Calculated properties

Q: What does WC+SOC give for InGeTe2 (space group R-3m)?
A: The density of states within about 0.2 eV of the Fermi level is 0.431 states/eV per atom and the mean Fermi velocity is 7.212 10⁵ m/s.

Q: What does HSE06 give for Pd₃Zn (space group Cmmm) (in the unit cell of Pd₃Au)?
A: The density of states within about 0.2 eV of the Fermi level is 0.499 states/eV per atom and the mean Fermi velocity is 6.149 10⁵ m/s.

Q: What does r²SCAN give for CaAgGa₆ (space group P4/mmm) (pressure: 5 GPa)?
A: The density of states within about 0.2 eV of the Fermi level is 0.244 states/eV per atom.

Task: estimate the AM05 result for TaCu (space group P2₁/m).
Answer: density of states within about 0.2 eV of the Fermi level 0.686 states/eV per atom and mean Fermi velocity 3.650 10⁵ m/s